DFT results

Q: What does r2SCAN with spin–orbit coupling give for Hf3MnCo2 in P4/mmm?
A: The MAE density is 0.26 MJ/m³, the MCA energy is 0.076 meV per magnetic atom and the spin-only saturation magnetization μ₀M_s is 0.16 T.

Task: estimate the DFT-PBEsol result for In3GaTe6 in R3.
Answer: near-Fermi-level density of states (DOS, window half-width ≈ 0.2 eV) 0.155 states/eV per atom

Task: estimate the hybrid DFT (HSE06) result for Na5CuO2Te in P4/mmm (under +3.6% shear between [100] and [001]).
Answer: nearest-neighbor distance averaged over all atoms 2.271 Å, shortest bond length from Na to its first coordination sphere 2.358 Å and maximum first-shell bond length around sodium 2.419 Å

Task: estimate the r2SCAN+rVV10 result for CdGaSbS in R3m (at T = 300 K).
Answer: phonon frequency below which 50% of the heat is carried 35 cm^-1 and phonon frequency below which 90% of the heat is carried 77 cm^-1

Task: estimate the DFT (r2SCAN) result for MgSiAsP in I212121.
Answer: elastic constant C11 115 GPa, elastic constant C12 49.2 GPa, elastic constant C13 59.5 GPa, elastic constant C22 118 GPa, elastic constant C23 59.6 GPa and elastic constant C33 82.2 GPa

Q: What does r2SCAN with spin–orbit coupling give for NaAlSe2 in I4/mcm?
A: The magnitude of the valence-band spin splitting is 0.00 meV, the valence-band spin-splitting coefficient α is 0.00 eV Å, the conduction-band spin splitting Δ_c is 0.00 meV and the spin-splitting parameter α of the conduction band is 0.00 eV Å.

Experiment gives UB2 (P6/mmm) a work function of 3.3 eV (extrapolated to 0 K from linear high-temperature dependence).
Task: estimate the DFT (r2SCAN) result for a (11-22)-oriented UB2 surface in P6/mmm.
Answer: workfunction 2.91 eV

Q: What does r2SCAN+rVV10 give for cubic CdSe(110) on CdZnTe2(100) [zincblende (110)], fit 3?
A: The interfacial work of separation is 0.30 J/m2, the shortest interatomic distance across the interface is 2.67 Å and the potential step due to the interface dipole is 0.13 eV.

Q: What does DFT-PBEsol give for NbNi6Al in P-6m2 (remark: doubtful)?
A: The ρ(300 K) is 42.7 micro-ohm cm.

Q: What does DFT-PBEsol give for Cu3Sn4 in C2/m (constrained to the Au3Sn4 lattice)?
A: The minimum optical phonon frequency ω_min at the Γ point (imaginary modes negative) is 42.83 cm^-1.

Task: estimate the DFT (r2SCAN) result for NaAgAs2O6 in C2/c.
Answer: electron effective mass 0.45 m_e

Task: estimate the r2SCAN with spin–orbit coupling result for L21 Co2NbAl.
Answer: m_orb(Co) for M ∥ a 0.031 μ_B and m_orb(Nb) for M ∥ a -0.004 μ_B

Task: estimate the r2SCAN+rVV10 result for a (100)-oriented MnSn4Te5 surface in I4 (Te termination above Sn).
Answer: outward displacement of the outermost Te atoms relative to the slab centre -0.17 Å

Task: estimate the DFT (r2SCAN) result for ZrPt8 in I4/mmm.
Answer: Pt–Pt nearest-neighbor distance 2.78 Å and d_NN(Zr–Pt) 2.80 Å

Q: What does HSE06 with spin–orbit coupling give for valence-band holes in Ag5PTe2S4 in Amm2?
A: The maximum power factor per unit relaxation time (PF/τ) at 300 K is 49 ×10¹⁰ W/(m K² s), the maximum power factor per unit relaxation time (PF/τ) at 600 K is 68 ×10¹⁰ W/(m K² s) and the maximum power factor per unit relaxation time (PF/τ) at 900 K is 67 ×10¹⁰ W/(m K² s).

Q: What does HSE06+D3 give for B6O in R-3m?
A: The formation energy per atom is -0.74 eV/atom.

Q: What does r2SCAN+rVV10 give for Ni6AgAuZn4 in I4/mmm (constrained to the Pd6AgAuZn4 lattice)?
A: The calculated band-gap energy is 0.00 eV.

Task: estimate the r2SCAN+rVV10 result for BiCdSe2I in C2/m.
Answer: calculated E_g^dir (with SOC) 1.32 eV

Q: What does DFT-PBEsol give for Pt4Cd in R-3m?
A: The minimum optical phonon frequency ω_min at the Γ point (imaginary modes negative) is 40.30 cm^-1.

Q: What does DFT (r2SCAN) give for Hf2NiAu3 in P4mm?
A: The mean Hf Bader volume is 12.9 Å3, the mean Ni Bader volume is 14.8 Å3 and the mean Au Bader volume is 21.0 Å3.

Q: What does r2SCAN+rVV10 give for C17H18BrO2P in P-1?
A: The E_hull is 186 meV per atom, the cohesion energy is 4.85 eV/atom and the crystal density is 1.61 g/cm^3.

Q: What does DFT (r2SCAN) give for LaY3B24 in Cmmm?
A: The imaginary dielectric function ε_2 (interband only) at 3 eV is 6.6 and the imaginary dielectric function ε_2 (interband only) at 5 eV is 8.3.

Q: What does r2SCAN+rVV10 give for Au(100) on Th3P4(100)?
A: The shortest interatomic distance across the interface is 2.38 Å and the interfacial dipole shift is 1.87 eV.

Task: estimate the DFT (r2SCAN) result for Zr2PdCu in Amm2.
Answer: unscreened plasma frequency 2.76 eV, root-mean-square Fermi velocity 2.79 ×10⁵ m/s, ρλ 19.8 ×10⁻¹⁶ Ω m², smallest intraband plasma frequency 2.36 eV, maximum Drude plasma frequency 3.30 eV and ρ_0λ along the best axis 15.0 ×10⁻¹⁶ Ω m²